DFT results

DFT (PBE) run on orthorhombic HfNiGe (Pnma, No. 62) finished: net magnetic moment per formula unit = 0.00 μB
DFT (r2SCAN) run on cubic CeEuCoH6 (F-43m, No. 216) finished: net magnetic moment per formula unit = 0.00 μB
DFT (PBE) run on tetragonal ThCo4P3 (P4/mmm, No. 123) finished: net magnetic moment per formula unit = 0.00 μB
DFT (PBE) run on tetragonal Pt2P (I4/mmm, No. 139) finished: net magnetic moment per formula unit = 0.00 μB